First-principles data

Calculations on manganese hexafluorotitanate [R-3] with DFT (r2SCAN) yield a volume of the conventional unit cell (hexagonal axes, 24 atoms) of 331.0 Å³ and a volume per atom of 13.79 Å³.
With r2SCAN+rVV10, we obtain for TaAgCs2Te4 [P-1] a volume of the conventional unit cell of 631.7 Å³ and a number of atoms in the cell of 16.
With DFT-PBEsol, we obtain for ScIrCoIn [F-43m] a volume of the conventional unit cell of 246.9 Å³ and a number of formula units Z of 4.
Calculations on ZrHf3N4 [Pmmm] with DFT (r2SCAN) yield a volume of the conventional unit cell of 93.67 Å³ and a number of formula units Z of 1.
Calculations on Bi2Si4O11 [P42/m] with hybrid DFT (HSE06) yield a volume of the conventional unit cell (Z = 2) of 575.6 Å³.
Calculations on Al5Au13 [C2/m] with DFT (r2SCAN) yield a volume of the conventional unit cell (36 atoms) of 607.7 Å³.
With r2SCAN+rVV10, we obtain for SnGe2O5 [P-3] a volume of the conventional unit cell (Z = 6) of 604.3 Å³.
Calculations on HgVF6 [R-3] with DFT (r2SCAN) yield a volume of the conventional unit cell (hexagonal axes, Z = 3) of 335.5 Å³ and a volume per atom of 13.98 Å³.